Calculated properties

r2SCAN with spin–orbit coupling run on wurtz-stannite Cu₂ZnSiS₄ finished: intrinsic Seebeck coefficient along the a axis at 900 K = -672 μV/K, undoped b-axis Seebeck coefficient at 900 K = -830 μV/K, Sc (undoped, 900 K) = -682 μV/K
HSE06 with spin–orbit coupling run on SrPt4As6 [C2/c] finished: undoped Seebeck coefficient along the third-best conducting direction at 300 K = 296 μV/K, undoped Seebeck coefficient along the third-best conducting direction at 600 K = 153 μV/K, undoped Seebeck coefficient along the third-best conducting direction at 900 K = 62 μV/K
HSE06 with spin–orbit coupling run on KCdSb [P4/nmm, No. 129] finished: S (undoped, 300 K) = -95 μV/K, S (undoped, 600 K) = -83 μV/K, S (undoped, 900 K) = -70 μV/K
r2SCAN with spin–orbit coupling run on orthorhombic RhSi (remark: The undoped crystal's own electrons and holes change the coefficient by 10 μV/K or more up to 10²¹ per cm³ at 300 K, up to 10²¹ at 600 K and up to 10²¹ at 900 K, and the second set's often at heavier doping and lower temperature too. Those values, of which some even have their sign reversed, hang on the overlap, and on giving electrons and holes the same relaxation time. HSE06 gives these bands no gap) finished: Sc (undoped, 300 K) = 19 μV/K, Sc (undoped, 600 K) = 29 μV/K, Sc (undoped, 900 K) = 33 μV/K
HSE06 with spin–orbit coupling run on CsLuCdTe₃ [Cmcm, No. 63] finished: S (undoped, 900 K) = -109 μV/K
r2SCAN with spin–orbit coupling run on K₂Se₂ [P6̄2m, No. 189] (remark: The undoped crystal's own electrons and holes change the coefficient by 10 μV/K or more up to 10¹⁹ per cm³ at 900 K, and the second set's often at heavier doping and lower temperature too. Those values, of which some even have their sign reversed, hang on the gap, and on giving electrons and holes the same relaxation time. r2SCAN usually makes a gap too narrow. HSE06 gives these bands a gap of 1.54 eV) finished: intrinsic Seebeck coefficient along the a axis at 600 K = 185 μV/K, intrinsic Seebeck coefficient along the a axis at 900 K = 186 μV/K, Sc (undoped, 600 K) = -712 μV/K, Sc (undoped, 900 K) = -538 μV/K
HSE06 with spin–orbit coupling run on Hf2TlC [P63/mmc] finished: S (undoped, 300 K) = 1 μV/K
HSE06 with spin–orbit coupling run on La₂PdS₃ [C2/c, No. 15] finished: S (undoped, 900 K) = -429 μV/K
r2SCAN with spin–orbit coupling run on AgCu₂PSe₄ [I4̄2m, No. 121] (remark: The undoped crystal's own electrons and holes change the coefficient by 10 μV/K or more up to 10¹⁸ per cm³ at 600 K and up to 10¹⁹ at 900 K, and the second set's often at heavier doping and lower temperature too. Those values, of which some even have their sign reversed, hang on the gap, and on giving electrons and holes the same relaxation time. r2SCAN usually makes a gap too narrow. HSE06 gives these bands a gap of 1.22 eV) finished: S (undoped, 300 K) = -546 μV/K, S (undoped, 600 K) = -270 μV/K, S (undoped, 900 K) = -159 μV/K
HSE06 with spin–orbit coupling run on BeSiAsP [Cc, No. 9] finished: thermoelectric power of the undoped crystal along its lowest-resistivity direction at 900 K = -35 μV/K, thermoelectric power of the undoped crystal along its second-best conducting axis at 900 K = -126 μV/K, undoped Seebeck coefficient along the third-best conducting direction at 900 K = -131 μV/K
HSE06 with spin–orbit coupling run on AuAsS [Pca2₁, No. 29] finished: S (undoped, 600 K) = -79 μV/K, S (undoped, 900 K) = -35 μV/K
r2SCAN with spin–orbit coupling run on Zr₂Ni₂AlBi [I4̄2d, No. 122] (remark: The undoped crystal's own electrons and holes change the coefficient by 10 μV/K or more up to 10¹⁹ per cm³ at 600 K and up to 10²⁰ at 900 K, and the second set's often at heavier doping and lower temperature too. Those values, of which some even have their sign reversed, hang on the gap, and on giving electrons and holes the same relaxation time. HSE06 gives these bands a gap of 0.68 eV) finished: intrinsic Seebeck coefficient along the a axis at 600 K = -368 μV/K, intrinsic Seebeck coefficient along the a axis at 900 K = -300 μV/K, Sc (undoped, 600 K) = -450 μV/K, Sc (undoped, 900 K) = -346 μV/K
r2SCAN with spin–orbit coupling run on YBiO4 [P2/c] (remark: The undoped crystal's own electrons and holes change the coefficient by 10 μV/K or more up to 10¹⁸ per cm³ at 900 K, and the second set's often at heavier doping and lower temperature too. Those values hang on the gap, and on giving electrons and holes the same relaxation time. r2SCAN usually makes a gap too narrow. HSE06 gives these bands a gap of 2.20 eV) finished: S (undoped, 900 K) = -590 μV/K
r2SCAN with spin–orbit coupling run on BaAg₂SnTeS₃ [P1, No. 1] (remark: The undoped crystal's own electrons and holes change the coefficient by 10 μV/K or more up to 10¹⁸ per cm³ at 900 K, and the second set's often at heavier doping and lower temperature too. Those values hang on the gap, and on giving electrons and holes the same relaxation time. r2SCAN usually makes a gap too narrow. HSE06 gives these bands a gap of 1.31 eV) finished: thermoelectric power of the undoped crystal along its lowest-resistivity direction at 600 K = 34 μV/K, thermoelectric power of the undoped crystal along its lowest-resistivity direction at 900 K = 160 μV/K, thermoelectric power of the undoped crystal along its second-best conducting axis at 600 K = -44 μV/K, thermoelectric power of the undoped crystal along its second-best conducting axis at 900 K = 85 μV/K, undoped Seebeck coefficient along the third-best conducting direction at 600 K = -183 μV/K, undoped Seebeck coefficient along the third-best conducting direction at 900 K = -20 μV/K
HSE06 with spin–orbit coupling run on half-Heusler ScPtSb [F4̄3m, No. 216] finished: S (undoped, 600 K) = 301 μV/K, S (undoped, 900 K) = 178 μV/K
r2SCAN with spin–orbit coupling run on Cu2WSe4 [P-42m] (remark: The undoped crystal's own electrons and holes change the coefficient by 10 μV/K or more up to 10¹⁸ per cm³ at 900 K, and the second set's often at heavier doping and lower temperature too. Those values hang on the gap, and on giving electrons and holes the same relaxation time. r2SCAN usually makes a gap too narrow. HSE06 gives these bands a gap of 1.59 eV) finished: intrinsic Seebeck coefficient along the a axis at 600 K = 277 μV/K, intrinsic Seebeck coefficient along the a axis at 900 K = 218 μV/K, Sc (undoped, 600 K) = -382 μV/K, Sc (undoped, 900 K) = -280 μV/K
r2SCAN with spin–orbit coupling run on ZnAl₂Te₄ [I4̄, No. 82] finished: S (undoped, 900 K) = -321 μV/K
r2SCAN with spin–orbit coupling run on Ba₂Sr₂P₂O [I4/mmm, No. 139] (remark: The undoped crystal's own electrons and holes change the coefficient by 10 μV/K or more up to 10¹⁸ per cm³ at 900 K, and the second set's often at heavier doping and lower temperature too. Those values hang on the gap, and on giving electrons and holes the same relaxation time. r2SCAN usually makes a gap too narrow. HSE06 gives these bands a gap of 1.19 eV) finished: S (undoped, 600 K) = -256 μV/K, S (undoped, 900 K) = -245 μV/K
r2SCAN with spin–orbit coupling run on SnSb₂Te₄ [R3̄m, No. 166] (remark: The undoped crystal's own electrons and holes change the coefficient by 10 μV/K or more up to 10¹⁸ per cm³ at 300 K, up to 10¹⁹ at 600 K and up to 10²⁰ at 900 K, and the second set's often at heavier doping and lower temperature too. Those values hang on the gap, and on giving electrons and holes the same relaxation time. r2SCAN usually makes a gap too narrow. HSE06 gives these bands a gap of 0.12 eV) finished: S (undoped, 600 K) = 106 μV/K, S (undoped, 900 K) = 86 μV/K
r2SCAN with spin–orbit coupling run on Rh2MoO6 [P42/mnm] (remark: The undoped crystal's own electrons and holes change the coefficient by 10 μV/K or more up to 10²¹ per cm³ at 300 K, up to 10²¹ at 600 K and up to 10²¹ at 900 K, and the second set's often at heavier doping and lower temperature too. Those values, of which some even have their sign reversed, hang on the overlap, and on giving electrons and holes the same relaxation time. r2SCAN can close a real gap. HSE06 gives these bands a gap of 0.63 eV) finished: S (undoped, 300 K) = 29 μV/K, S (undoped, 600 K) = -6 μV/K, S (undoped, 900 K) = -31 μV/K
HSE06 with spin–orbit coupling run on Ba₅Bi₂O₂ [P4/mmm, No. 123] finished: intrinsic Seebeck coefficient along the a axis at 300 K = 262 μV/K, intrinsic Seebeck coefficient along the a axis at 600 K = 178 μV/K, intrinsic Seebeck coefficient along the a axis at 900 K = 143 μV/K, Sc (undoped, 300 K) = -341 μV/K, Sc (undoped, 600 K) = -214 μV/K, Sc (undoped, 900 K) = -150 μV/K
r2SCAN with spin–orbit coupling run on Ge₃Te₂Se [P3m1, No. 156] (remark: The undoped crystal's own electrons and holes change the coefficient by 10 μV/K or more up to 10¹⁸ per cm³ at 600 K and up to 10¹⁹ at 900 K, and the second set's often at heavier doping and lower temperature too. Those values, of which some even have their sign reversed, hang on the gap, and on giving electrons and holes the same relaxation time. r2SCAN usually makes a gap too narrow. HSE06 gives these bands a gap of 0.57 eV) finished: intrinsic Seebeck coefficient along the a axis at 300 K = 201 μV/K, intrinsic Seebeck coefficient along the a axis at 600 K = 32 μV/K, Sc (undoped, 600 K) = -389 μV/K, Sc (undoped, 900 K) = -251 μV/K
r2SCAN with spin–orbit coupling run on Cu3VTe3S [R3m] (remark: The undoped crystal's own electrons and holes change the coefficient by 10 μV/K or more up to 10¹⁸ per cm³ at 600 K and up to 10¹⁹ at 900 K, and the second set's often at heavier doping and lower temperature too. Those values hang on the gap, and on giving electrons and holes the same relaxation time. r2SCAN usually makes a gap too narrow. HSE06 gives these bands a gap of 0.99 eV) finished: intrinsic Seebeck coefficient along the a axis at 300 K = 625 μV/K, intrinsic Seebeck coefficient along the a axis at 600 K = 345 μV/K, intrinsic Seebeck coefficient along the a axis at 900 K = 246 μV/K, Sc (undoped, 300 K) = 471 μV/K, Sc (undoped, 600 K) = 296 μV/K, Sc (undoped, 900 K) = 260 μV/K
HSE06 with spin–orbit coupling run on AgInP₂Se₆ [P3̄1c, No. 163] finished: S (undoped, 900 K) = -643 μV/K
r2SCAN with spin–orbit coupling run on ThGeSe [I4/mmm, No. 139] (remark: The undoped crystal's own electrons and holes change the coefficient by 10 μV/K or more up to 10²¹ per cm³ at 300 K, up to 10²¹ at 600 K and up to 10²¹ at 900 K, and the second set's often at heavier doping and lower temperature too. Those values hang on the overlap, and on giving electrons and holes the same relaxation time. r2SCAN can close a real gap) finished: S (undoped, 300 K) = 46 μV/K, S (undoped, 600 K) = 56 μV/K
HSE06 with spin–orbit coupling run on Bi₂Sn₄Se₇ [C2/m, No. 12] finished: undoped Seebeck coefficient along the third-best conducting direction at 300 K = 40 μV/K, undoped Seebeck coefficient along the third-best conducting direction at 600 K = 38 μV/K, undoped Seebeck coefficient along the third-best conducting direction at 900 K = 40 μV/K
r2SCAN with spin–orbit coupling run on Rb2PtTe2 [Immm] (remark: The undoped crystal's own electrons and holes change the coefficient by 10 μV/K or more up to 10¹⁹ per cm³ at 900 K, and the second set's often at heavier doping and lower temperature too. Those values hang on the gap, and on giving electrons and holes the same relaxation time. r2SCAN usually makes a gap too narrow. HSE06 gives these bands a gap of 1.57 eV) finished: S (undoped, 600 K) = -543 μV/K, S (undoped, 900 K) = -388 μV/K
r2SCAN with spin–orbit coupling run on TiCoAs [Pnma] (remark: The undoped crystal's own electrons and holes change the coefficient by 10 μV/K or more up to 10²¹ per cm³ at 300 K, up to 10²¹ at 600 K and up to 10²¹ at 900 K, and the second set's often at heavier doping and lower temperature too. Those values, of which some even have their sign reversed, hang on the overlap, and on giving electrons and holes the same relaxation time. r2SCAN can close a real gap. HSE06 gives these bands no gap) finished: intrinsic Seebeck coefficient along the a axis at 300 K = 39 μV/K, intrinsic Seebeck coefficient along the a axis at 600 K = 29 μV/K, intrinsic Seebeck coefficient along the a axis at 900 K = 17 μV/K, undoped b-axis Seebeck coefficient at 300 K = -2 μV/K, undoped b-axis Seebeck coefficient at 600 K = -13 μV/K, undoped b-axis Seebeck coefficient at 900 K = -9 μV/K
HSE06 with spin–orbit coupling run on In₈As₇P [F4̄3m, No. 216] finished: S (undoped, 300 K) = -644 μV/K, S (undoped, 600 K) = -310 μV/K, S (undoped, 900 K) = -201 μV/K
r2SCAN with spin–orbit coupling run on Ba₂AgSbO₆ [I4/m, No. 87] (remark: The undoped crystal's own electrons and holes change the coefficient by 10 μV/K or more up to 10¹⁸ per cm³ at 600 K and up to 10²⁰ at 900 K, and the second set's often at heavier doping and lower temperature too. Those values, of which some even have their sign reversed, hang on the gap, and on giving electrons and holes the same relaxation time. r2SCAN usually makes a gap too narrow. HSE06 gives these bands a gap of 1.86 eV) finished: S (undoped, 600 K) = -226 μV/K, S (undoped, 900 K) = -200 μV/K
r2SCAN with spin–orbit coupling run on SrAgSF [P4/nmm, No. 129] finished: intrinsic Seebeck coefficient along the a axis at 900 K = -395 μV/K, Sc (undoped, 900 K) = -980 μV/K
HSE06 with spin–orbit coupling run on Sr₂MgAsP [Cmc2₁, No. 36] finished: intrinsic Seebeck coefficient along the a axis at 900 K = -473 μV/K, Sc (undoped, 900 K) = -465 μV/K